Computed values

formula	symmetry	system	theory	remark	result
Ag1 Br6 K1	P-1, no. 2	-	r2SCAN+rVV10	-	distance to the next valence band 0.43 eV
Cu1 Hf1 O6 Y2	P2_1/c, no. 14	-	DFT (r2SCAN)	-	density 7.11 g/cm³; energy above competing phases 109 meV/atom; cohesive energy 6.70 eV/atom
CmH2At	R-3m, no. 166	-	hybrid DFT (HSE06)	-	theoretical band gap 2.41 eV
Ag8 Y1 Zn4	I4/mmm, no. 139	-	DFT (r2SCAN)	-	shear modulus 28.2 GPa; Young's modulus 77.3 GPa; Poisson ratio 0.37; density 9.01 g/cm³; hydrostatic bulk modulus 99.7 GPa; universal anisotropy index 0.65
AgCoCrF6	P-31c	-	r2SCAN+U	-	bulk modulus 57 GPa
Pd6 S8 Te1	Fm-3m, no. 225	(331)-oriented surface	r2SCAN+rVV10	-	surface energy 0.71 J/m²
Ba3 O2 P2 Se6	P-3m1, no. 164	-	DFT-PBEsol	-	shear modulus (Hill average) 11.79 GPa; Young's modulus (Hill average) 31.48 GPa; elastic constant C11 37.14 GPa; elastic constant C12 25.66 GPa; elastic constant C13 20.96 GPa; elastic constant C33 91.78 GPa
DyTa7O19	P-6c2	-	DFT (r2SCAN)	-	bulk modulus 203 GPa
Cl9 Cs3 Cu2 Mn1	P-3m1, no. 164	-	r2SCAN+U+rVV10	-	nearest neighbours (Cu–Cl) 2.44 Å; nearest neighbours (Mn–Cl) 2.50 Å; nearest neighbours (Cs–Cl) 3.49 Å
MgB7	Imma	interstitial Na	DFT (r2SCAN)	with one Mg atom pushed out of its site, may include the filling of a band, with the framework broken	binding energy of one added Na atom -3.24 eV
Al38 Mg1 Sb40 Si1	P-42m, no. 111	-	r2SCAN+rVV10	-	energy above competing phases 24 meV/atom; states at Fermi level 0.11 per eV per atom
Mn1 Mo1	Pm-3m, no. 221	-	DFT (r2SCAN)	-	largest atomic moment 2.74 μB; magnetisation 0.58 T; size of the spin polarisation at Fermi level 49 %
Ag2 Ca3 Zn1	P4/mmm, no. 123	(101)-oriented surface, thickness t = 13.8 Å	rev-vdW-DF2	doubtful: it includes the strain energy of another functional's geometry	surface energy 0.88 J/m²
Ti2ReZn	P4/mmm	-	DFT (r2SCAN)	-	mean interband ε2 from 800 to 2500 nm 23
F4 Na1 O2 Re1	P-42_1m, no. 113	-	r2SCAN+rVV10	-	volume 13.8 Å³ per atom
amorphous AlScO3/4H-SiC interface	-	-	r2SCAN with hybrid band edges	a learned potential made the glass	hole barrier 2.313 eV
C1 La2 N2 O2	P-3m1, no. 164	-	DFT (r2SCAN)	-	formation energy -2.35 eV per atom
infinite-layer SrCuO2	P4/mmm	-	DFT (r2SCAN)	-	field gradient Vzz (Sr) -6.26 ×10²¹ V/m²; field gradient's asymmetry (Sr) 0.00; quadrupole coupling size (Sr) 46.2 MHz; highest NQR line (Sr) 7.70 MHz; field gradient Vzz (Cu) -0.81 ×10²¹ V/m²; field gradient's asymmetry (Cu) 0.00
In5P4Sb	I-4	-	DFT-PBEsol	-	theoretical smallest direct gap 0.322 eV
Ba1 O4 Sr1 Ti1	I4mm, no. 107	-	DFT (r2SCAN)	-	electron Frohlich coupling 3.09; electron polaron binding 211 meV; mean longitudinal polar phonon 68 meV
C26H22N6	P-1, no. 2	-	r2SCAN+rVV10 shifted to the HSE06 gap	-	refractive index at 589 nm (at 34° from b) 1.71; refractive index at 589 nm (at 40° from a) 2.08; refractive index at 589 nm (at 15° from c) 2.26
Ga2 La1 Rh3	P6/mmm, no. 191	-	DFT (r2SCAN)	-	shear modulus 76.4 GPa; Young's modulus 196 GPa; Poisson ratio 0.29; density 9.29 g/cm³; hydrostatic bulk modulus 151 GPa; universal anisotropy index 0.05
Mg1 O3 V2	P-3m1, no. 164	temperature: 300	r2SCAN+U	without scattering by spins	lattice thermal conductivity in its best direction at 300 K by the Boltzmann equation in r2SCAN+U 35.12 W/(m K); mean lattice thermal conductivity with one isotope of each element at 300 K by the Boltzmann equation in r2SCAN+U 31.65 W/(m K); lattice thermal conductivity along a at 300 K by the Boltzmann equation in r2SCAN+U 35.12 W/(m K); lattice thermal conductivity along b at 300 K by the Boltzmann equation in r2SCAN+U 35.12 W/(m K); lattice thermal conductivity along c at 300 K by the Boltzmann equation in r2SCAN+U 22.40 W/(m K)
orthorhombic GaO2H(100) deposited on cubic FeSi(100)	-	-	r2SCAN+rVV10 with HSE06 band edges	-	valence offset (film less substrate) -3.77 eV; conduction offset (film less substrate) 0.30 eV
Ir1 Rh1	Pmmn, no. 59	neutral point defect Vac_{Ir}, 32-atom simulation cell	r2SCAN+SOC	-	density of states within about 0.4 eV of the Fermi level 1.090 states/eV per atom
Cu1 Rh1 Se4	P2/m, no. 10	-	PBEsol+DMFT	-	largest lasting moment of a d shell in the paramagnet 0.008 μB; largest instantaneous moment of a d shell 1.198 μB
Co1 Na4 O4	P-1, no. 2	-	r2SCAN+U	-	mean Bader charge (Na) 0.86 e; mean Bader charge (Co) 1.67 e; mean Bader charge (O) -1.28 e
ThGe2	Cmcm	-	DFT (r2SCAN)	-	reflectance (450 nm) 51 %; reflectance (550 nm) 52 %; reflectance (633 nm) 52 %; reflectance (650 nm) 52 %
RbKSn2Sb2	P4mm	-	MACE-MPA-0 (machine-learned potential)	-	lowest optical phonon at the zone centre (negative if imaginary) 41.66 cm⁻¹
amorphous In2O3	-	Al on In's site, mean over sites, Fermi level at the valence band's top, against fcc Al and tetragonal In	DFT (r2SCAN)	the same calculation in HSE06 failed its lab check; a learned potential made the glass	formation energy (charge +1) -3.21 eV; formation energy (charge 0) -3.28 eV
Nb2VMo	F-43m	neutral Mo-on-Nb antisite (next to 4 Mo and 4 Nb), 32-atom cell	DFT (r2SCAN)	-	mean outward shift of the defect site's first shell of neighbours -0.034 Å; largest shift of a host atom 0.036 Å
Ge3 O8 Si1	P3_221, no. 154	-	DFT (r2SCAN)	-	band gap at 300 K in r2SCAN 3.67 eV